First-principles data

Si$_{3}$CO$_{8}$ (#5) was studied in PBEsol, where its unit cell volume equals 282.0 Å³, its number of atoms in the cell equals 24 and its volume per atom equals 11.75 Å³. SnSTe (Aem2) was studied in rev-vdW-DF2, where its unit-cell volume equals 326.7 Å³, its number of atoms in the cell equals 12 and its volume per atom equals 27.22 Å³. Within PBEsol, TiHfSr$_{2}$O$_{6}$ (#123) is found to have a unit-cell volume of 127.2 Å³, a number of atoms in the cell of 10 and a volume per atom of 12.72 Å³. Zn$_{2}$Mg$_{5}$ (#72) was studied in r2SCAN, where its conventional cell volume equals 551.6 Å³ and its number of formula units Z equals 4. Au$_{3}$Rb$_{2}$CsAs$_{2}$ (#166) was studied in PBEsol, where its cell volume (hexagonal axes, 24 atoms) equals 713.5 Å³ and its volume per atom equals 29.73 Å³. RhIr (#187) was studied in r2SCAN, where its conventional cell volume equals 28.00 Å³ and its number of atoms in the cell equals 2. Within r2SCAN, Ti$_{7}$Ge (#187) is found to have a unit cell volume (8 atoms) of 133.2 Å³. Au2Cu (I4/mcm) was studied in LDA, where its cell volume V equals 182.1 Å³ and its number of atoms in the cell equals 12.